Computed values

r²SCAN gives Mg on Hf's site next to interstitial H in HfO2 in Pca21 an E_b (Mg_Hf⁻² + H_i⁺¹ → (Mg_Hf–H_i)⁻¹, isolated defects minus complex) of 0.85 eV and an E_b (Mg_Hf⁻² + H_i⁻¹ → (Mg_Hf–H_i)⁻³, isolated defects minus complex) of -0.04 eV.